Co₃Ir₂ [R3̄m] by DFT (r2SCAN) => formation energy relative to the convex hull 58 meV/atom, cohesive energy per atom 5.63 eV/atom, density of states at the Fermi level 1.00 per eV per atom, γ_band 11.75 mJ/(mol K²), ρ_calc 14.83 g/cc, formation energy E_f calculated with spin–orbit coupling (SOC) 0.051 eV/atom
Mn2CoPd [P4/mmm] by DFT (r2SCAN) => formation energy relative to the convex hull 61 meV/atom, cohesive energy per atom 4.13 eV/atom, density of states at the Fermi level 0.30 per eV per atom, γ_band 2.84 mJ/(mol K²), ρ_calc 8.54 g/cc
MgHf₂Co₂ [P4/mbm] by DFT (r2SCAN) => formation energy relative to the convex hull 172 meV/atom, cohesive energy per atom 4.94 eV/atom, density of states at the Fermi level 0.86 per eV per atom, γ_band 10.10 mJ/(mol K²), ρ_calc 9.95 g/cc, formation energy E_f calculated with spin–orbit coupling (SOC) -0.167 eV/atom
La₄AuAl [P2₁/m] by DFT (r2SCAN) => formation energy relative to the convex hull 42 meV/atom, cohesive energy per atom 4.23 eV/atom, density of states at the Fermi level 1.02 per eV per atom, γ_band 14.40 mJ/(mol K²), ρ_calc 7.10 g/cc, formation energy E_f calculated with spin–orbit coupling (SOC) -0.448 eV/atom
Na₃OsBr₈ [C222] by r2SCAN+rVV10 => formation energy relative to the convex hull 86 meV/atom, cohesive energy per atom 2.91 eV/atom, density of states at the Fermi level 0.40 per eV per atom, γ_band 11.4 mJ/(mol K²), ρ_calc 4.19 g/cc, formation energy E_f calculated with spin–orbit coupling (SOC) -0.922 eV/atom
Ba₅Ga₃ [I4/mcm] by DFT (r2SCAN) => formation energy relative to the convex hull 24 meV/atom, cohesive energy per atom 2.69 eV/atom, density of states at the Fermi level 0.99 per eV per atom, γ_band 18.64 mJ/(mol K²), ρ_calc 4.58 g/cc
MnCo₂Zn₂ [R3̄m] by DFT (r2SCAN) => formation energy relative to the convex hull 52 meV/atom, cohesive energy per atom 3.19 eV/atom, density of states at the Fermi level 0.48 per eV per atom, γ_band 5.65 mJ/(mol K²), ρ_calc 8.24 g/cc
CsRb₂CeCl₈ [P2/m] by r2SCAN+rVV10 => formation energy relative to the convex hull 43 meV/atom, cohesive energy per atom 3.61 eV/atom, density of states at the Fermi level 0.07 per eV per atom, γ_band 2.2 mJ/(mol K²), ρ_calc 3.25 g/cc
YAu₂Ge₂ [I4/mmm] by DFT (r2SCAN) => formation energy relative to the convex hull 93 meV/atom, cohesive energy per atom 4.23 eV/atom, density of states at the Fermi level 0.24 per eV per atom, γ_band 2.85 mJ/(mol K²), ρ_calc 10.55 g/cc, formation energy E_f calculated with spin–orbit coupling (SOC) -0.499 eV/atom
NbV₂Sb [P4₂/mmc] by DFT (r2SCAN) => formation energy relative to the convex hull 72 meV/atom, cohesive energy per atom 4.81 eV/atom, density of states at the Fermi level 0.34 per eV per atom, γ_band 3.20 mJ/(mol K²), ρ_calc 8.09 g/cc, formation energy E_f calculated with spin–orbit coupling (SOC) -0.233 eV/atom
CuAu₉In₂ [P4/mmm] by DFT (r2SCAN) => formation energy relative to the convex hull 25 meV/atom, cohesive energy per atom 3.37 eV/atom, density of states at the Fermi level 0.29 per eV per atom, γ_band 8.3 mJ/(mol K²), ρ_calc 16.2 g/cc, formation energy E_f calculated with spin–orbit coupling (SOC) -0.083 eV/atom
NiPt₃ [Pmmm] by DFT (r2SCAN) => formation energy relative to the convex hull 47 meV/atom, cohesive energy per atom 5.48 eV/atom, density of states at the Fermi level 1.04 per eV per atom, γ_band 9.84 mJ/(mol K²), ρ_calc 18.64 g/cc, formation energy E_f calculated with spin–orbit coupling (SOC) -0.047 eV/atom